formula & space group & theory & molecular-field ordering temperature [K] & Curie–Weiss temperature [K] & max. magnon speed [km s⁻¹] \\
\hline
FeCoGa$_{2}$ & I4/mmm, #139 & DFT-r2SCAN & 917 & -330 & 110 \\